DFT results

r2SCAN predicts that SrRh₃Al₂ (space group #191) has a Rh 4d orbital occupancy per atom of 8.6, a mean energy of the filled rhodium 4d states measured from the Fermi level of -2.17 eV, an Al 3p orbital occupancy per atom of 2.0 and a mean energy of the filled aluminum 3p states measured from the Fermi level of -3.09 eV.
r2SCAN+rVV10 predicts that Rb₃CeY₂Te₆ (space group #12) has an electron effective mass along [100] of 7.5 m_e, an electron mass parallel to the b-axis of 7.8 m_e and an out-of-plane (⊥ ab) electron effective mass m* of 30 m_e.
HSE06 gives holes trapped by the film itself in non-crystalline O-Al-Hf (25 at.% Al and 12.5 at.% Hf, balance O) (site-averaged) (remark: this method missed its lab check; a learned potential made the glass) a vertical charge transition level above the VBM, charge +2 to +1 of 5.46 eV, an E_CBM − ε_vert(+2→+1) of 0.26 eV, a vertical charge transition level above the VBM, charge +1 to 0 of 2.55 eV and an E_CBM − ε_vert(+1→0) of 3.18 eV.
r2SCAN gives Cd₂InSbO₆ (space group #146) an E_form of -1.56 eV per atom.
r2SCAN+U gives the ZnNi₉O₁₀ (110) surface (space group #2) (terminated by ZnNi₄O₅ over Ni₅O₅, from the bulk band edges) a CBM depth below vacuum of 2.00 eV.
r2SCAN predicts that Zr₆NiIr₅ (space group #71) has an electronic DOS at the Fermi energy of 0.63 per eV per atom.
r2SCAN+U predicts that NiCr(PO₄)₂ (space group #11) has a mh* along c of 3.2 m_e and a mh* along a of 5.3 m_e.
r2SCAN + SOC gives LiAcCl₄ (space group #88) a hole-band spin splitting of 0.00 meV, a valence-band spin-splitting coefficient α of 0.00 eV Å, a magnitude of the conduction-band spin splitting of 0.00 meV and a spin-splitting parameter α of the conduction band of 0.00 eV Å.
r2SCAN predicts that RbSb₂(C₂O₄)F₅ (space group #19) has an electron DOS effective mass of 10 m_e, a Nc at 300 K of 7.9e+20 per cm³, an energy separation between the two lowest conduction bands of 0.00 eV, a hole mass of 2.5 m_e, a hole density-of-states effective mass of 3.1 m_e and a hole effective density of states (Nv) at 300 K of 1.4e+20 per cm³.
rVV10 predicts that RbTi₂(PO₄)₃ (space group #167) has a calculated VBM–CBM gap of 2.69 eV.
r2SCAN gives the K₃NpO₄(OH)₂·2H₂O (010) surface (space group #14) (terminated by H over KO, from the bulk band edges) a VBM depth below vacuum of 5.11 eV.
r2SCAN gives CoFeB₂ (space group #38) a net magnetization of 0.29 μ_B/atom.